Computed values

compound & space group & method & result \\
\hline
NaInGeO4 & I-4 & MACE-MPA-0 (machine-learned potential) & conventional cell volume (14 atoms) 237.6 Å³ \\
Rh$_{5}$Si$_{3}$ & Pbam & DFT-r2SCAN & conventional cell volume 211.4 Å³; number of atoms in the cell 16; volume per atom 13.21 Å³ \\
Bi$_{3}$AgTe$_{4}$ & I4/mmm & MACE-MPA-0 (machine-learned potential) & conventional cell volume (16 atoms) 523.7 Å³ \\
InHgCsF$_{6}$ & P312 & PET-MAD-S 1.6 (machine-learned potential) & conventional cell volume (Z = 1) 193.8 Å³ \\
Zn$_{2}$Pt$_{3}$Fe & P4/mmm & DFT-HSE06 & conventional cell volume (Z = 1) 86.17 Å³ \\
CaFeTiSb2(PO4)6 & R3 & r2SCAN+U & conventional cell volume (hexagonal axes, Z = 3) 1344 Å³ \\
Al$_{2}$Ga$_{2}$La & I4/mmm & DFT-r2SCAN & conventional cell volume (10 atoms) 202.7 Å³ \\
Nb$_{2}$ZnSe$_{6}$ & C2/m & r2SCAN+rVV10 & conventional cell volume (18 atoms) 409.2 Å³ \\
WCaO$_{4}$ & I4$_{1}$/a & PBE+D3 & conventional cell volume 314.4 Å³; number of formula units Z 4 \\
In$_{3}$NPAs & P3m1 & PET-OMat-S (machine-learned potential) & conventional cell volume (6 atoms) 142.6 Å³; volume per atom 23.76 Å³ \\
TiMg & Pm-3m & DFT (LDA) & conventional cell volume (2 atoms) 35.43 Å³; volume per atom 17.71 Å³ \\
Pt$_{2}$YMg$_{2}$ & I4/mmm & DFT-PBEsol & conventional cell volume (Z = 2) 195.0 Å³; volume per atom 19.50 Å³ \\